DFT results

Within PBEsol+DMFT, RuCoNi₂ (P6̄m2) is found to have a Sommerfeld coefficient γ of 42.04 mJ/(mol K²).